Calculated properties

Formula	Symmetry	Method	VBM offset between the two spin channels [eV]	Opposite-spin conduction band edge above the CBM [eV]
Nb<sub>3</sub>UO<sub>10</sub>	Fddd, #70	r2SCAN+U	1.45	0.01